We ran r2SCAN meta-GGA on BeAs2O6 (C2, no. 5) and found that its unit cell volume is 218.0 Å³ and its number of atoms in the cell is 18.
When Cr2SbCl (R-3m, no. 166) is calculated with DFT (PBEsol), the cell volume V (hexagonal axes, 12 atoms) is 241.5 Å³ and the volume per atom is 20.13 Å³.
When γ-indium(II) selenide is calculated with r²SCAN+rVV10, the volume of the conventional unit cell (hexagonal axes) is 353.2 Å³ and the number of atoms in the cell is 12.
When ZnTeSe4 (P2/c, no. 13) is calculated with AM05, the volume of the conventional unit cell is 341.1 Å³ and the number of atoms in the cell is 12.
When L21 Ir2MnSi is calculated with DFT (PBE), the conventional cell volume is 218.6 Å³ and the number of atoms in the cell is 16.
We ran HSE06 hybrid DFT on MgBeSn2P2As2 (P1, no. 1) and found that its cell volume V is 187.3 Å³ and its number of formula units Z is 1.
When Ga5AlN4P2 (P3m1, no. 156) is calculated with DFT (PBEsol), the unit cell volume is 166.3 Å³ and the number of formula units Z is 1.
We ran r2SCAN meta-GGA on Ti3GaB (Cmcm, no. 63) and found that its conventional cell volume is 295.2 Å³ and its number of formula units Z is 4.
When Pd3Al (Pm-3m, no. 221) is calculated with DFT-LDA, the unit-cell volume (4 atoms) is 55.79 Å³.
When inverse spinel FeGa2O4 (Imma, no. 74) is calculated with r²SCAN+U, the cell volume (28 atoms) is 292.0 Å³.
We ran r2SCAN meta-GGA on MnCu2 (Pmma, no. 51) and found that its volume of the conventional unit cell is 595.7 Å³ and its number of atoms in the cell is 48.
We ran r²SCAN+rVV10 on La3SbN (P63/mmc, no. 194) and found that its cell volume V is 257.4 Å³ and its number of atoms in the cell is 10.
When BaCd2P2 (P-3m1) is calculated with r2SCAN meta-GGA, the cell volume (Z = 1) is 128.5 Å³.
We ran r2SCAN meta-GGA on BaSc4O7 (Pmmn, no. 59) and found that its volume of the unit cell (24 atoms) is 367.1 Å³.
We ran r2SCAN meta-GGA on RbFeAs (P4/nmm) and found that its cell volume is 197.8 Å³, its number of atoms in the cell is 6 and its volume per atom is 32.96 Å³.
We ran DFT (PBEsol) on Zr2HgAl (Cmmm, no. 65) and found that its conventional cell volume is 157.1 Å³ and its number of atoms in the cell is 8.
When Rb2YScS4 (P-3m1) is calculated with r²SCAN+D3(BJ)-ATM, the unit cell volume is 203.9 Å³ and the number of atoms in the cell is 8.
We ran GFN1-xTB (tight binding) on In3Ga5P4As4 (Cm) and found that its conventional cell volume is 765.5 Å³ and its number of formula units Z is 2.
We ran r2SCAN meta-GGA on Ag2AuTlTiS4 (P-42m, no. 111) and found that its unit cell volume (9 atoms) is 230.4 Å³.
We ran r2SCAN meta-GGA on Ga8PAs6Sb (R3m) and found that its unit cell volume (hexagonal axes) is 1111 Å³ and its number of atoms in the cell is 48.
When TiCoAl2 (P4/mmm, no. 123) is calculated with MACE-MPA-0 (machine-learned potential), the volume of the conventional unit cell (Z = 1) is 55.96 Å³ and the volume per atom is 13.99 Å³.
When V3Al (P4/mmm) is calculated with r²SCAN-L, the volume of the unit cell is 55.09 Å³ and the number of formula units Z is 1.
We ran r2SCAN meta-GGA on Sr6BiO8 (Fm-3m, no. 225) and found that its cell volume (Z = 4) is 1076 Å³.
We ran r2SCAN meta-GGA on S (sulphur) (P3121, no. 152) and found that its volume of the unit cell is 82.10 Å³ and its number of atoms in the cell is 3.